First-principles data

crystal	symmetry	system	functional	thermoelectric power for 10¹⁹ electrons/cm³ at 300 K in the DOS scattering model [uV/K]	p-type Seebeck coefficient S (10¹⁹ cm⁻³, 300 K, DOS-proportional scattering) [uV/K]
beryllium phosphorus nitride (BeP2N4)	#82	temperature: 300, doping: 19	scattering in proportion to the density of states in r2SCAN	-153	523